Crystal & Space group & System & Functional & Remark & Result \\
\hline
cubic indium sesquioxide & - & defect pair of an indium vacancy and an oxygen vacancy & PBE0 & - & binding energy (positive if they attract) (v_In(-3) + v_O(+2) → v_In–v_O(-1)) 3.12 eV \\
rhombohedral SnPbLi$_{2}$Br$_{6}$ & R3 & - & r2SCAN+rVV10 shifted to the HSE06 gap & - & refractive index at 589 nm (across c) 2.25; refractive index at 589 nm (along c) 2.20 \\
cubic HgMg$_{3}$Te$_{4}$ & P$\bar{4}$3m & - & DFT (r2SCAN) & doubtful & mean lattice thermal conductivity at 300 K 2.464 W/(m K); mean lattice thermal conductivity at 300 K with a single isotope of each element 2.512 W/(m K) \\
orthorhombic GaInPAs & Pmn2$_{1}$ & - & DFT (PBEsol) & - & theoretical band gap 0.47 eV \\
Mg2SSe & I41/amd & - & DFT (r2SCAN) & - & density 3.497 g/cm³; mean distance to the nearest neighbour 2.600 Å; lattice constant a 5.336 Å; lattice constant c 10.65 Å; mean distance from the Mg site to its 6 nearest neighbours 2.667 Å \\
triclinic AgY$_{3}$O$_{6}$ & P$\bar{1}$ & free holes & HSE06 + spin-orbit coupling & - & highest power factor over relaxation time (300 K) 22 ×10¹⁰ W/(m K² s); highest power factor over relaxation time (600 K) 33 ×10¹⁰ W/(m K² s); highest power factor over relaxation time (900 K) 40 ×10¹⁰ W/(m K² s) \\
rhombohedral Np$_{3}$ScRb$_{4}$S$_{8}$ & R$\bar{3}$m & - & r2SCAN+rVV10 shifted to the HSE06 gap & - & refractive index at 589 nm (across c) 3.11; refractive index at 589 nm (along c) 2.26 \\
amorphous NbO (atomic ratio Nb:O = 28.6:71.4) & - & - & DFT (r2SCAN) & a learned potential made the glass & static dielectric constant 28.46; electronic dielectric constant 4.97 \\
HfS2 & R-3m & - & r2SCAN+rVV10 & - & compliances at 0 K (S11 + S12) 5.87 1/TPa; compliances at 0 K (S13) -1.66 1/TPa; compliances at 0 K (S33) 32.1 1/TPa \\
FrNiAlF6 & Imma & - & hybrid DFT (HSE06) & - & sizes of the largest moments within atomic spheres (Ni) 1.76 μB \\
monoclinic RuFeP$_{4}$ & P2/m & - & HSE06 + spin-orbit coupling & - & undoped Seebeck coefficient with scattering by density of states (600 K) 470 μV/K; undoped Seebeck coefficient with scattering by density of states (900 K) 201 μV/K \\
cubic YKFr$_{2}$Cl$_{6}$ & Fm$\bar{3}$m & - & hybrid DFT (HSE06) & - & theoretical band gap 6.40 eV \\